Computed values

Within HSE, the (110) surface of YSc4 (space group I4/m) (15.5 Å film) is found to have a density of states within about 0.2 eV of the Fermi level of 1.340 states/eV per atom.